DFT results

YInF6 (Fm-3m) by r2SCAN => bulk modulus K 86 GPa
Ge3As4 (P-43m) by r2SCAN => bulk modulus K 55 GPa
MgZnAl (P-62m) by PBEsol => bulk modulus K 66 GPa
Li2Sc2SiS6 (Cc) by PBEsol => bulk modulus K 31 GPa
Sr4Ti3Nb2O15 (R-3m) by r2SCAN => bulk modulus K 194 GPa
HfWC2 (P63/mmc) by r2SCAN => bulk modulus K 322 GPa
Sr2CoO4 (P21/c) by r2SCAN => bulk modulus K 85 GPa
rock salt SrPo by r²SCAN+rVV10 => bulk modulus K 33 GPa